{"compound": "Cu2WTe4", "space_group": "I-42m", "system": "temperature: 600, bands: hse06, carriers: holes, doping: 19", "method": "strained cells' stresses (r2SCAN)", "longitudinal modulus, as AMSET was given it [GPa]": 37}